crystal, method, interfacial energy [J m-2]
ScB12 on InGaP2(110), r2SCAN, 1.10
"CaSi on Si(001), with segregated C", r2SCAN, 0.70
NbC/InGaAs2(001) metal-semiconductor junction, r2SCAN, 1.00
"Ca5Si3/Si(111) metal-semiconductor junction, with interfacial Ag", r2SCAN, 0.39
NbNi3 on 4H-SiC(0001), r2SCAN, 1.59
Mg on AlAs(110), r2SCAN, 0.0298
V3Ir on Ga2AsSb(001), r2SCAN, 1.49
TiSi2/CdSe(0001) metal-semiconductor junction, r2SCAN, 0.719
Hf2Ni/InAlAs2(001) metal-semiconductor junction, r2SCAN, 0.04
Zr5Pb3 on Ge(110), r2SCAN, -0.84
TiC on InGaP2(110), r2SCAN, 0.54
Sc on AlSb(001), r2SCAN, -1.19
Er3Si5 on GaSb(110), r2SCAN, -0.36
HfPd3/Si(110) metal-semiconductor junction, r2SCAN, 0.82
Mg2Cu/GaN(10-10) metal-semiconductor junction, r2SCAN, 0.73
Mo3Si on BeTe(110), r2SCAN, 1.90
YC2/3C-SiC(001) metal-semiconductor junction, r2SCAN, 1.10
PtSn2 on ZnO(0001), r2SCAN, -0.16
PdSi/ZnSe(110) metal-semiconductor junction, r2SCAN, 0.99
NiB/c-BN(110) metal-semiconductor junction, r2SCAN, 3.82
Bi on InP(001), r2SCAN, 0.57
VPt/AlN(000-1) metal-semiconductor junction, r2SCAN, 2.07
Ta3Sn/4H-SiC(000-1) metal-semiconductor junction, r2SCAN, 1.51
TaPd3/InGaP2(110) metal-semiconductor junction, r2SCAN, 0.42
Ta2Si/GaN(000-1) metal-semiconductor junction, r2SCAN, 1.85
Ag/3C-SiC(001) metal-semiconductor junction, r2SCAN, 1.80
Au5Sn/6H-SiC(000-1) metal-semiconductor junction, r2SCAN, 1.17
Ba on GaSb(110), r2SCAN, -2.33
"V5Si3/Si(110) metal-semiconductor junction, with interfacial Ga", r2SCAN, 1.57
HfC/Si(001) metal-semiconductor junction, r2SCAN, 1.49
Ca5Si3/Ge(001) metal-semiconductor junction, r2SCAN, -0.13
α-FeSi2/CdZnTe2(001) metal-semiconductor junction, r2SCAN, 1.68